Computed values

Crystal, Symmetry, Theory, Cell volume V [Å³], Number of formula units Z
Zn6SeTe5, P3m1, DFT-PBEsol, 324.1, 1